{"formula": "La8CoAl2", "sg": "C2/m", "xc": "r2SCAN", "cell volume [Å³]": 658.5, "number of atoms in the cell": 22}
{"formula": "NaCu3V4O12", "sg": "Im-3", "xc": "r2SCAN", "cell volume V [Å³]": 376.8, "number of atoms in the cell": 40}
{"formula": "Nb4C4N", "sg": "Cm", "xc": "PET-OMat-S (machine-learned potential)", "unit cell volume (Z = 2) [Å³]": 218.8, "volume per atom [Å³]": 12.15}
{"formula": "Cu2FeGeSe4", "sg": "I-42m", "xc": "r2SCAN", "unit cell volume [Å³]": 346.4, "number of formula units Z": 2}